Q: What does GGA-PBEsol give for FeMn (P3̄m1)?
A: The cell volume V is 40.21 Å³ and the number of formula units Z is 2.

Q: What does GGA-PBEsol give for wurtzite ZnS (P6₃mc)?
A: The unit cell volume is 76.99 Å³, the number of formula units Z is 2 and the volume per atom is 19.25 Å³.

Task: estimate the r²SCAN result for Ba3In4O9 (R32).
Answer: volume of the unit cell (hexagonal axes, Z = 3) 740.2 Å³

Task: estimate the r2SCAN+U result for Ac2AlTiO6 (C2/m).
Answer: unit-cell volume (Z = 4) 492.0 Å³ and volume per atom 12.30 Å³

Q: What does GGA-PBEsol give for Hg₅SnS₃TeSe₂ (Cm)?
A: The conventional cell volume (24 atoms) is 573.4 Å³ and the volume per atom is 23.89 Å³.

Task: estimate the LAK result for ZnMgTe₂ (R3m).
Answer: unit cell volume (hexagonal axes) 388.8 Å³ and number of atoms in the cell 12

Q: What does PET-OMAD-S (machine-learned potential) give for MoO3 (Pm-3m)?
A: The unit cell volume (4 atoms) is 54.48 Å³.

Q: What does HSE give for ilmenite-type SnCdO₃?
A: The unit-cell volume (hexagonal axes) is 389.7 Å³ and the number of atoms in the cell is 30.

Task: estimate the GGA-PBEsol result for SnSi₄C₅ (R3m).
Answer: unit-cell volume (hexagonal axes) 341.8 Å³ and number of atoms in the cell 30

Q: What does r²SCAN give for Zr4MoGa3 (I4/mcm)?
A: The cell volume V (32 atoms) is 599.7 Å³.

Task: estimate the GGA-PBEsol result for NaLiTa2Se6 (R3).
Answer: unit cell volume (hexagonal axes) 677.2 Å³ and number of formula units Z 3

Q: What does rev-vdW-DF2 give for B₂NSb (P3̄m1)?
A: The cell volume is 46.97 Å³ and the number of atoms in the cell is 4.

Task: estimate the r²SCAN result for Au₇Pd₄Zr (P1̄).
Answer: unit cell volume (Z = 1) 202.2 Å³

Q: What does GGA-PBEsol give for In₂YN₃ (P3̄m1)?
A: The unit cell volume is 78.75 Å³, the number of atoms in the cell is 6 and the volume per atom is 13.13 Å³.

Task: estimate the r2SCANh result for CaSr₃Sb₂O₉ (P3̄m1).
Answer: cell volume V (15 atoms) 205.1 Å³

Task: estimate the GGA-PBEsol result for AuFe₂Ta₃ (P4/mmm).
Answer: volume of the unit cell 89.12 Å³ and number of atoms in the cell 6

Q: What does r²SCAN give for cubic perovskite MgTlF₃?
A: The cell volume is 67.95 Å³ and the number of formula units Z is 1.

Q: What does MACE-MPA-0 (machine-learned potential) give for Hf5Te6Se2 (C2/m)?
A: The cell volume is 734.6 Å³ and the number of atoms in the cell is 26.

Task: estimate the GGA-PBEsol result for In₂F₃ (C2/m).
Answer: unit-cell volume (Z = 4) 360.8 Å³

Q: What does GGA-PBEsol give for Bi₃CoRh₄La₂ (P4̄m2)?
A: The unit cell volume is 213.4 Å³, the number of formula units Z is 1 and the volume per atom is 21.34 Å³.

Task: estimate the rigid-ion Morse (force field) result for hexagonal delafossite CuScO₂.
Answer: unit cell volume (Z = 2) 101.8 Å³ and volume per atom 12.72 Å³

Q: What does PET-MAD-S 1.6 (machine-learned potential) give for Hg5S2Se2Te (R3m)?
A: The cell volume V (hexagonal axes) is 881.2 Å³ and the number of formula units Z is 3.

Q: What does r2SCAN+rVV10 give for BiOAt (Pnma)?
A: The unit cell volume (12 atoms) is 326.5 Å³.

Task: estimate the GGA-PBEsol result for NbW₆Ta (P4/mmm).
Answer: unit-cell volume 128.4 Å³ and number of formula units Z 1

Task: estimate the MACE-MPA-0 (machine-learned potential) result for In₃PAsBi (Imm2).
Answer: unit cell volume 380.2 Å³ and number of formula units Z 2

Task: estimate the vdW-DF2 result for NiW (Pmma).
Answer: cell volume (4 atoms) 57.01 Å³ and volume per atom 14.25 Å³

Q: What does r²SCAN give for ScCuSi (P-6m2)?
A: The volume of the conventional unit cell (6 atoms) is 93.54 Å³ and the volume per atom is 15.59 Å³.

Task: estimate the r²SCAN result for T2-phase NbNaO₃.
Answer: volume of the unit cell 118.9 Å³ and number of atoms in the cell 10

Q: What does r²SCAN give for Cd₄Se₃S (P4̄3m)?
A: The unit cell volume (8 atoms) is 224.1 Å³.

Q: What does rev-vdW-DF2 give for Cu7GeO8 (Cm)?
A: The unit cell volume (32 atoms) is 354.3 Å³.

Task: estimate the r²SCAN result for B2 ThSb.
Answer: conventional cell volume (2 atoms) 58.20 Å³

Q: What does PET-OMat-S (machine-learned potential) give for Ru₃NbTaLa (I4/mmm)?
A: The volume of the unit cell (Z = 4) is 438.5 Å³.